Within r2SCAN, HfFe3Co8Ga4 in R-3m is found to have a magnetic moment on the hafnium atom of -0.17 μB.
Within r2SCAN, Sm3Ga in Pm-3m is found to have a L* value of 85, an a* value of -3, a b* value of 10 and a CIELAB chroma of 11.
Within r2SCAN, a (0 0 1) slab of Nb12N13 in I-4m2 (slab: large) is found to have a CO adsorption energy (r2SCAN) of -0.32 eV.
Ba3In2MoO9 in Immm was studied in r2SCAN, where its F_vib including zero-point energy at 50 K equals 52 meV per atom, its F_vib including zero-point energy at 100 K equals 50 meV per atom, its F_vib including zero-point energy at 200 K equals 36 meV per atom, its F_vib including zero-point energy at 298 K equals 13 meV per atom, its F_vib including zero-point energy at 600 K equals -95 meV per atom and its F_vib including zero-point energy at 1000 K equals -294 meV per atom.
KLiZnO2 in C2/m was studied in r2SCAN, where its average partial charge on potassium by Bader partitioning equals 0.81 e, its average partial charge on lithium by Bader partitioning equals 0.88 e, its average partial charge on zinc by Bader partitioning equals 1.16 e and its average partial charge on oxygen by Bader partitioning equals -1.43 e.
Mg2Co3Ga in P63/mmc was studied in r2SCAN + SOC, where its mL(Co) with spins along the c direction equals 0.080 μB and its Co orbital magnetic moment (spin quantization axis along a) equals 0.061 μB.
Cl replacing N (Cl_N) in non-crystalline Al0.5N0.5 (averaged over sites, EF = E_VBM, relative to Cl2 and N2 molecules) was studied in r2SCAN (remark: the same calculation in HSE06 failed its lab check in oxides; a learned potential made the glass), where its ΔEf (charge state +2) equals -0.04 eV, its ΔEf (charge state +1) equals 1.72 eV and its ΔEf (charge state 0) equals 3.45 eV.
Within r2SCAN, RbTl2In3F12 in R-3m is found to have an in-plane (ab) electron effective mass of 0.74 m_e and a conduction-band effective mass along c of 0.65 m_e.
PuCuAsO in P4/nmm was studied in r2SCAN, where its magnetization M equals 1.08 Bohr magnetons per atom.
a film of MgV2O6(001) on SnO2(110), coincidence cell 2 was studied in r2SCAN+rVV10, where its W_sep equals 0.772 J/m², its minimum interfacial distance equals 1.94 Å and its interfacial dipole equals -0.721 eV.
Within PBEsol+U, Cs2CuMnI5Cl in Fmm2 (ferromagnetic alignment) is found to have a magnetization M of 0.40 Bohr magnetons per atom.
Within HSE06, NbPt2Cu in Pmmm (remark: without LO-TO splitting) is found to have a highest phonon wavenumber at q = 0 (without LO–TO splitting) of 223 cm-1.
Within HSEsol, Nb3AlN in Cmcm is found to have a density of states N(E) averaged over approximately EF ± 0.2 eV of 0.412 states/eV per atom.
K2CrS4 in Pnma was studied in r2SCAN+rVV10, where its calculated energy gap equals 0.70 eV.
La3S4 in I-43d was studied in rev-vdW-DF2, where its formation energy equals -2.31 eV/atom. Measurements on it find a formation enthalpy of -401 kcal/mol (298 K).
Within optB88-vdW, CrSe2 in P-3m1 is found to have a volume of 20.5 Å³ per atom.
Ag5Al in P-62m was studied in r2SCAN, where its Re εr at 633 nm wavelength equals -23 and its imaginary part of the dielectric function at 633 nm equals 7.9.
Within r2SCAN+rVV10 with HSE06 band edges, a Pd2Si(10-10)/BaSe3(100) stack (remark: this method failed a lab check: a barrier's change between two metals on one substrate) is found to have a barrier height ΦBn of 1.15 eV and a barrier height ΦBp of 0.710 eV.
Cu2In2Mo9Se11 in C2/c (temperature: 300) was studied in Boltzmann equation in r2SCAN, where its mode-averaged phonon linewidth normalized by frequency at room temperature with the r2SCAN meta-GGA equals 4.6 % and its relative coherence contribution to the lattice thermal conductivity at room temperature (r2SCAN) equals 51 %.
Within r2SCAN, Ca2Y3Pt2 in C2/m is found to have an elastic constant C44 of 35.8 GPa, an elastic constant C55 of 22.9 GPa, an elastic constant C66 of 25.1 GPa, an elastic constant C15 of 3.7 GPa, an elastic constant C25 of 1.5 GPa and an elastic constant C35 of 11.2 GPa.
La6Cu3Ni in Amm2 (uniaxial strain ε = +0.5% along [010]) was studied in r2SCAN, where its unit-cell edge length a equals 5.130 Å, its b lattice parameter equals 5.171 Å, its unit cell dimension c equals 20.20 Å, its D_calc equals 6.710 g/cm3, its average nearest-neighbor distance ⟨dNN⟩ equals 3.064 Å and its min. Ni–1NN distance equals 3.013 Å.
Within r2SCAN+rVV10, a film of NiSb(10-10) on CaZn2P2(10-11) is found to have a minimum interfacial distance of 2.63 Å and an interfacial dipole of 0.75 eV.
Within r2SCAN+rVV10, La2NTe in P4/nmm is found to have an ε2^inter(0.5 eV) of 2.6, an ε2^inter(0.75 eV) of 1.4, an ε2^inter(1 eV) of 3.1, an ε2^inter(1.25 eV) of 5.7, an ε2^inter(1.5 eV) of 4.1 and an ε2^inter(2 eV) of 2.1.
Within r2SCAN + SOC, conduction electrons in Cs2NaErF6 double perovskite is found to have a thermopower at room temperature for a doping level of 1e+18 cm⁻³ of -392 uV/K, a thermopower at room temperature for a doping level of 1e+19 cm⁻³ of -202 uV/K and a thermopower at room temperature for a doping level of 1e+20 cm⁻³ of -63 uV/K.